DFT results

We ran r2SCAN on CaZnF5 (C2/c) and found that its calculated band gap is 0.0 eV.

We ran RS-DDH on Ga2 Li2 O3 Te1 (C2) and found that its calculated band gap is 3.6 eV.

When Al1 Br1 S1 (Pca21) is calculated with HSE06, the calculated band gap is 5.0 eV.

When Lu2 S1 Se2 (C2/m) (Immm ordered phase) is calculated with PBEsol (remark: doubtful: it relaxed to a cell whose proportions differ from the given one's by over 8%), the calculated band gap is 0.7 eV.

We ran HISS on Ca1 Ra1 Se2 (R-3m) (keeping the RaPbSe2 lattice) and found that its calculated band gap is 3.2 eV.

We ran HSE06 on La2W2O9 (P-1) and found that its calculated band gap is 4.6 eV.

When SrCaZnSbAs (Cmc21) is calculated with r2SCAN+rVV10, the calculated band gap is 0.4 eV.

We ran HSE06 on C11H6ClO3P (P-1) and found that its calculated band gap is 3.3 eV.

When Ca2 Pb1 Sb2 (Immm) is calculated with HISS, the calculated band gap is 0.0 eV.

We ran HSE06 on K2PbTeO6 (R3) and found that its calculated band gap is 3.1 eV.

When Cd1 Cl6 In1 V1 (C2) is calculated with HSE06, the calculated band gap is 1.5 eV.

We ran HSE06 on CuIn2SeS3 (P1) and found that its calculated band gap is 0.2 eV.

We ran HSE06@PBE on Ba1 Hf2 O6 Sr1 (P4/mmm) and found that its calculated band gap is 5.4 eV.

When Al4 Ce2 Ge1 Si1 Zn2 (Amm2) is calculated with HSE06, the calculated band gap is 0.0 eV.

When Ga1 I6 W1 (F-43m) is calculated with HSE06, the calculated band gap is 0.0 eV.

When Ag2 Co1 Ni3 (P2/m) is calculated with HSE06 (remark: doubtful: the cell isn't fully relaxed), the calculated band gap is 0.0 eV.

When Pd6 Pt2 Zr1 (P42/mnm) is calculated with r2SCAN, the calculated band gap is 0.0 eV.

We ran PBEsol on Ir1 La2 O5 (I4/m) (under 7.5 GPa pressure) and found that its calculated band gap is 0.0 eV.

When SrGe2Sb2 (R-3m) (on the lattice of SrSn2Sb2) is calculated with mBEEF, the calculated band gap is 0.0 eV.

We ran r2SCANh on Ca3 S2 Se1 (P-3m1) and found that its calculated band gap is 3.2 eV.

When Ag3SF (C2/m) is calculated with HSE06, the calculated band gap is 0.6 eV.

We ran HSE06 on CsF2 (I4/mmm) and found that its calculated band gap is 0.0 eV.

When Ge4 Mn5 O18 (C2/m) is calculated with r2SCAN, the calculated band gap is 1.9 eV.

When Ru3 V5 (P4/mmm) is calculated with LDA, the calculated band gap is 0.0 eV.

We ran HSE06 on Fe1 Sb1 Sc1 (P63mc) and found that its calculated band gap is 0.0 eV.

We ran r2SCAN on Fe3 Ir1 Si4 Y4 (P-4m2) and found that its calculated band gap is 0.0 eV.

We ran HSE06 on Li4 Pm1 Te8 Tm3 (R-3m) (remark: 4f levels left out) and found that its calculated band gap is 1.6 eV.

When WSTe (Pmma) is calculated with HSE06+D3, the calculated band gap is 1.3 eV.

We ran HSE06 on the (10-11) face of Cr1 V4 (R-3m) (film thickness 6.9 Å) and found that its calculated band gap is 0.0 eV.

We ran r2SCAN on Mg1 Pd3 Sn2 (C2/m) and found that its calculated band gap is 0.0 eV.

We ran HSE06 on a random alloy of Hf0.625Cr0.375O2 (P21/c) and found that its calculated band gap is 2.6 eV.

When Hf1 S1 Se5 Sn2 (P3m1) is calculated with mTASK, the calculated band gap is 1.5 eV.